Computed values

Zr$_{5}$YN$_{6}$ (No. 164), partner: Cu(111); r2SCAN+rVV10; r2SCAN+rVV10 work of adhesion W$_{ad}$ with Cu(111): 2.09 J m⁻²; wetting ratio with the copper (111) surface calculated using r2SCAN with the rVV10 van der Waals correction: 0.56; r2SCAN+rVV10 interfacial energy with Cu(111): 1.55 J m⁻²